Computed values

CuPt-ordered GaAlAs₂ by HSE06 + spin-orbit coupling => intrinsic electron or hole concentration at 900 K 9.5e+14 per cm³